According to RPBE, B2 Fe5 Si1(213) in No. 140 (slab: large) has a RPBE-calculated oxygen adsorption energy ΔE_O* of -0.45 eV.

According to RPBE, Fe3 Pd5(221) in No. 65 has a RPBE-calculated oxygen adsorption energy ΔE_O* of -0.006 eV.